Ba2ZnN2 (I4/mmm) by DFT (PBEsol) (remark: without LO-TO splitting) => highest phonon wavenumber at q = 0 (without LO–TO splitting) 644 cm⁻¹
Ti2VCN2 (I4mm) by PET-OMat-S (machine-learned potential) => volume 9.5 Å³/atom
PtCuBe2 (P4/mmm) by DFT (PBEsol) => magnetic moment per atom 0.00 μB per atom
KBiF6 (Fm-3m) by DFT (PBE) => density ρ 2.87 g/cm^3, E_hull (compound itself excluded from the hull) -192 meV/atom, atomization energy per atom 3.51 eV/atom